| crystal | space group | functional | volume per atom [Å3/atom] |
|---|---|---|---|
| SrAg₂SnS₃Se | P2 | r²SCAN | 24.9 |
| MoCu₁₂ | Im3̄ | GGA-PBEsol | 12.3 |
| UFe₂P₂ | P4/nmm | MACE-MPA-0 (machine-learned potential) | 13.4 |
| Rb₂WF₇ | Pmn2₁ | r2SCAN+U | 18.3 |